Computed values

ZnRbCsH₄ (Cmcm); r2SCAN meta-GGA (remark: doubtful); hole eff. mass (directional harmonic avg.) 1.224 m_e
PdK₃Cl₅ (P4/mbm); r2SCAN+rVV10 shifted to the HSE06 gap; direct absorption onset at α = 1 μm⁻¹ 3.30 eV; theoretical absorption onset relative to the band gap 0.14 eV; direct absorption onset at α = 10 μm⁻¹ 3.86 eV; α at 589 nm (direct transitions only) 0.00 per μm; η_max of an ideal 0.5 μm thick solar cell (direct transitions only) 2.0 %
cubic BN(100) covered by Gd₂Ti₂O₇(100); r2SCAN+rVV10; work per unit area to separate the interface into two free surfaces 2.69 J m-2; minimum interfacial distance 1.38 Å
Er2AlSi2 (Immm); r2SCAN meta-GGA; C_abs/V of a small sphere in water (400–700 nm) 12 μm²/μm³; C_abs/V of a small sphere in water (700–1350 nm) 4.8 μm²/μm³
Fe₈Sr₈O₂₃ (I4/mmm); r2SCAN meta-GGA; elongation of the equilibrium morphology 1; flatness of the minimum-surface-energy crystal shape 1.05; relative area of the most exposed facet family in the Wulff construction 32 %; average surface energy γ_avg of the Wulff particle 1.17 J m-2; 5 nm particle formation energy -2.204 eV per atom
C₁₀H₅FO₃ (P1̄); r2SCAN+rVV10; Bader volume averaged over C sites 9.1 Å^3; Bader volume averaged over H sites 5.7 Å^3; Bader volume averaged over O sites 16.1 Å^3; Bader volume averaged over F sites 15.2 Å^3
Ge(111) covered by SnSe₂(0001); r2SCAN+rVV10; work per unit area to separate the interface into two free surfaces 1.25 J m-2; minimum interfacial distance 2.38 Å; dipole potential step across the interface 1.11 eV
Ni13Ga2 (P-1); r2SCAN meta-GGA; theoretical band gap 0.00 eV
HfZr4Zn5 (P4/mmm), (001) surface, ending in Zn over Zr, Zn and Hf; r2SCAN meta-GGA; work function Φ 4.20 eV
Lu4As3Se (Cmmm); DFT (PBEsol); bulk modulus B0 88 GPa
Al₂Pd₄ScY (P6̄m2); r2SCAN meta-GGA; ρλ along the worst axis 19.2 ×10⁻¹⁶ Ω m²
PdNiLa (Immm); r2SCAN meta-GGA; lanthanum electric field gradient (Vzz) -4.44 ×10²¹ V/m²; La quadrupolar asymmetry parameter ηQ 0.01; size of the La NMR quadrupolar coupling CQ 22.1 MHz; maximum lanthanum nuclear quadrupole resonance (NQR) frequency 4.74 MHz; nickel electric field gradient (Vzz) -1.11 ×10²¹ V/m²; Ni quadrupolar asymmetry parameter ηQ 0.19